r²SCAN+rVV10 run on C12H16N3O2 in C2/c finished: energy above the convex hull = 279 meV atom⁻¹, cohesive energy = 4.63 eV per atom, theoretical density = 1.39 g/cm^3
r²SCAN+rVV10 run on C7H18Br2N4OPdS in P-1 finished: energy above the convex hull = 240 meV atom⁻¹, cohesive energy = 3.98 eV per atom, theoretical density = 2.32 g/cm^3
r²SCAN+U run on AcCr3(BO3)4 in R32 finished: energy above the convex hull = 23 meV atom⁻¹, theoretical density = 5.03 g/cm^3, SOC-corrected formation energy = -2.753 eV per atom
r²SCAN+U run on K2BaPu2O7 in I4/mmm finished: energy above the convex hull = 6 meV atom⁻¹, theoretical density = 6.56 g/cm^3
r²SCAN+U run on ZnVO3 in Cmcm finished: energy above the convex hull = 5 meV atom⁻¹, theoretical density = 3.92 g/cm^3
r²SCAN+rVV10 run on YPuNBr3 in C2/m finished: energy above the convex hull = 11 meV atom⁻¹, cohesive energy = 4.88 eV per atom, theoretical density = 6.22 g/cm^3, SOC-corrected formation energy = -1.982 eV per atom
r2SCAN run on BaPr2CuO5 in P4/mbm (remark: 4f levels left out) finished: energy above the convex hull = 0.0 meV atom⁻¹, theoretical density = 6.96 g/cm^3, total magnetization excluding 4f moments = 1 μB per formula unit
r2SCAN run on Tl2TiW3O12 in R-3m finished: energy above the convex hull = 26 meV atom⁻¹, cohesive energy = 5.99 eV per atom, theoretical density = 7.43 g/cm^3, SOC-corrected formation energy = -2.247 eV per atom
r²SCAN+rVV10 run on cesium yttrium cadmium selenide CsYCdSe3 in Cmcm finished: energy above the convex hull = 0.0 meV atom⁻¹, cohesive energy = 4.04 eV per atom, theoretical density = 5.09 g/cm^3 [expt.: density = 5.114 g/cm³ (orthorhombic, 153 K, calculated from X-ray cell)]
r²SCAN+U run on Fe7Si4O16 in P21/c finished: energy above the convex hull = 19 meV atom⁻¹, theoretical density = 4.25 g/cm^3
r2SCAN run on protactinium neptunium oxide PaNpO4 in R-3m (remark: One compound that might be among its lowest competing phases, Pa4NpO10 (structure by analogy, space group C2/m, with 30 atoms in its primitive cell), went uncalculated, so the energy above the hull may be too low) finished: energy above the convex hull = 0.0 meV atom⁻¹
r²SCAN+U run on potassium sodium neptunium bromide KNaNp2Br8 in P-1 finished: energy above the convex hull = 57 meV atom⁻¹, theoretical density = 4.39 g/cm^3
r2SCAN run on Ag4SiSe4 in Cm finished: energy above the convex hull = 76 meV atom⁻¹, cohesive energy = 3.14 eV per atom, theoretical density = 6.27 g/cm^3
r²SCAN+rVV10 run on GeSb2Se4 in R-3m finished: energy above the convex hull = 30 meV atom⁻¹, cohesive energy = 3.17 eV per atom, theoretical density = 5.85 g/cm^3, SOC-corrected formation energy = -0.239 eV per atom
r2SCAN run on BaZn(TeO3)Cl2 in Pnma finished: energy above the convex hull = 0.0 meV atom⁻¹, cohesive energy = 4.05 eV per atom, theoretical density = 4.42 g/cm^3, SOC-corrected formation energy = -1.931 eV per atom
r²SCAN+U run on BaLuFe4O7 in P21 finished: energy above the convex hull = 33 meV atom⁻¹, theoretical density = 6.06 g/cm^3
r²SCAN+rVV10 run on ZrH2I6 in C2/c finished: energy above the convex hull = 19 meV atom⁻¹, cohesive energy = 2.72 eV per atom, theoretical density = 4.48 g/cm^3, SOC-corrected formation energy = -0.558 eV per atom
r2SCAN run on Pb3Mg3(TeO6)(PO4)2 in P321 finished: energy above the convex hull = 0.0 meV atom⁻¹, cohesive energy = 4.91 eV per atom, theoretical density = 5.74 g/cm^3, SOC-corrected formation energy = -2.147 eV per atom [expt.: density = 5.763 g/cm³ (trigonal, calculated from X-ray cell)]
r2SCAN run on ZnSn2O2(PO4)2 in Fdd2 finished: energy above the convex hull = 71 meV atom⁻¹, cohesive energy = 4.92 eV per atom, theoretical density = 4.66 g/cm^3, SOC-corrected formation energy = -2.035 eV per atom
r2SCAN run on PmCmV2O8 in I-4m2 (remark: 4f levels left out) finished: energy above the convex hull = 0.0 meV atom⁻¹, theoretical density = 6.04 g/cm^3, total magnetization excluding 4f moments = 7 μB per formula unit
r²SCAN+rVV10 run on NaZn2AlTe4 in I-42m finished: energy above the convex hull = 59 meV atom⁻¹, cohesive energy = 2.90 eV per atom, theoretical density = 4.66 g/cm^3, SOC-corrected formation energy = -0.606 eV per atom
r²SCAN+U run on Cs2TlVOF5 in I4mm finished: energy above the convex hull = 0.0 meV atom⁻¹, theoretical density = 5.43 g/cm^3, SOC-corrected formation energy = -2.798 eV per atom
r²SCAN+U run on BiFeVO5 in P-1 finished: energy above the convex hull = 0.0 meV atom⁻¹, theoretical density = 5.94 g/cm^3, SOC-corrected formation energy = -1.867 eV per atom
r2SCAN run on CaGeO3 in R-3 finished: energy above the convex hull = 83 meV atom⁻¹, cohesive energy = 5.35 eV per atom, theoretical density = 4.61 g/cm^3 [expt.: CaGeO3 (perovskite, Pnma): density = 5.17 g/cm³]
r²SCAN+rVV10 run on Sn2(BF4)F3 in Pnma finished: energy above the convex hull = 0.0 meV atom⁻¹, cohesive energy = 4.68 eV per atom, theoretical density = 4.15 g/cm^3, SOC-corrected formation energy = -2.726 eV per atom
r²SCAN+rVV10 run on MgAs2Te4 in R-3m finished: energy above the convex hull = 55 meV atom⁻¹, cohesive energy = 2.82 eV per atom, theoretical density = 5.82 g/cm^3, SOC-corrected formation energy = -0.250 eV per atom
r2SCAN run on francium thorium fluoride Fr2ThF6 in Immm finished: energy above the convex hull = 15 meV atom⁻¹, theoretical density = 6.42 g/cm^3, SOC-corrected formation energy = -3.802 eV per atom
r²SCAN+rVV10 run on Ac2NTeF in I-4m2 finished: energy above the convex hull = 0.0 meV atom⁻¹, cohesive energy = 5.74 eV per atom, theoretical density = 8.25 g/cm^3, SOC-corrected formation energy = -2.555 eV per atom
r2SCAN run on zinc tantalum oxide Zn4Ta2O9 in P-3c1 finished: energy above the convex hull = 31 meV atom⁻¹, cohesive energy = 5.46 eV per atom, theoretical density = 7.77 g/cm^3, SOC-corrected formation energy = -2.298 eV per atom
r²SCAN+rVV10 run on Ac6CrSi2S14 in P1 finished: energy above the convex hull = 0.0 meV atom⁻¹, cohesive energy = 5.48 eV per atom, theoretical density = 5.54 g/cm^3, SOC-corrected formation energy = -2.021 eV per atom
r²SCAN+rVV10 run on C13H10Cl2O3 in P-1 finished: energy above the convex hull = 273 meV atom⁻¹, cohesive energy = 5.03 eV per atom, theoretical density = 1.62 g/cm^3
r²SCAN+rVV10 run on C14H15NO4 in C2/c finished: energy above the convex hull = 131 meV atom⁻¹, cohesive energy = 5.01 eV per atom, theoretical density = 1.43 g/cm^3